Simulation summary

formula	space group	theory	result
Cs2NaTa3O9	#164	MACE-MPA-0 (machine-learned potential)	cell volume V (Z = 1) 206.0 Å³; volume per atom 13.74 Å³
Au4Ga4Sn3	#71	DFT-r2SCAN	cell volume V 445.9 Å³; number of atoms in the cell 22
SrB6	#221	DFT-HSE06	cell volume V (Z = 1) 73.15 Å³; volume per atom 10.45 Å³
RbFeSeBr2	#57	r²SCAN+rVV10	cell volume V (20 atoms) 638.4 Å³; volume per atom 31.92 Å³
TlGaAlSb3	#44	PW91	cell volume V 399.5 Å³; number of formula units Z 2
PbHg2STe2	#156	vdW-DF-cx	cell volume V 195.4 Å³; number of formula units Z 1; volume per atom 32.57 Å³
LaCu6Si2	P4/mmm	DFT-r2SCAN	cell volume V (9 atoms) 131.5 Å³
Ca2GaSnN	#11	DFT-r2SCAN	cell volume V (Z = 2) 214.1 Å³; volume per atom 21.41 Å³
AlTiTe3Cl	#10	r²SCAN+D4	cell volume V 719.0 Å³; number of formula units Z 4; volume per atom 29.96 Å³
WNbSe4	#187	optB88-vdW	cell volume V (6 atoms) 134.5 Å³
(NH4)4KMgZn6In2F21	#5	DFT-r2SCAN	cell volume V 956.8 Å³; number of formula units Z 2; volume per atom 9.380 Å³
SrMgTe2	#166	DFT-PBEsol	cell volume V (hexagonal axes) 367.6 Å³; number of formula units Z 3; volume per atom 30.64 Å³
Ta2AsP	#44	MACE-MPA-0 (machine-learned potential)	cell volume V 132.1 Å³; number of atoms in the cell 8
Ru2CoNiAl4	I4/mmm	DFT-r2SCAN	cell volume V 199.5 Å³; number of formula units Z 2
TiNbCo2Cu2	#164	DFT-r2SCAN	cell volume V (Z = 1) 76.37 Å³
HfTa3N4	#123	DFT-PBE	cell volume V 87.98 Å³; number of atoms in the cell 8
HfPdSb	#189	AM05	cell volume V (9 atoms) 172.6 Å³
Ni7Ge	Fm-3m	SevenNet-l3i5 (machine-learned potential)	cell volume V (Z = 4) 356.4 Å³
YTaC2	R-3m	DFT-r2SCAN	cell volume V (hexagonal axes, Z = 3) 157.8 Å³
CoTi2Se4	#12	MACE-MPA-0 (machine-learned potential)	cell volume V (14 atoms) 258.9 Å³
LuZr2N3	#164	DFT-r2SCAN	cell volume V (6 atoms) 74.34 Å³
BaPd2Ge	#166	optB88-vdW	cell volume V (hexagonal axes) 291.8 Å³; number of atoms in the cell 12
VTc	Pm-3m	DFT-r2SCAN	cell volume V (Z = 1) 27.16 Å³
Li8Sb2O9	#2	DFT-r2SCAN	cell volume V (Z = 1) 182.4 Å³